Cu2SiSe3(13-3) slab [Cc] by r2SCAN+rVV10 (remark: may be polar) -> surface energy 0.5 J/m²
Ga2Fe3(11-20) slab [R-3m], film thickness 4.0 Å by HSE06 (remark: doubtful: it includes the strain energy of another functional's geometry) -> surface energy 1.2 J/m²
NbTaN2(100) slab [Pm] by r2SCAN -> surface energy 2.8 J/m²
Sc2GeTe [R3m], (11-20) surface, 7.9 Å film by r2SCAN (remark: doubtful: it includes the strain energy of another functional's geometry) -> surface energy 1.2 J/m²